EAM (force field) run on Co1 Ni3 [R-3m] finished: unit-cell volume (hexagonal axes) = 131.5 Å³, number of atoms in the cell = 12
PET-MAD-S 1.6 (machine-learned potential) run on HfTi2Zn [P4/mmm] finished: cell volume = 69.26 Å³, number of atoms in the cell = 4, volume per atom = 17.31 Å³
GFN1-xTB (tight binding) run on hcp Ir [P63/mmc] finished: volume of the conventional unit cell = 30.83 Å³, number of atoms in the cell = 2
DFT (LDA) run on germanium(IV) nitride [I-43d] finished: volume of the conventional unit cell = 304.7 Å³, number of formula units Z = 4, volume per atom = 10.88 Å³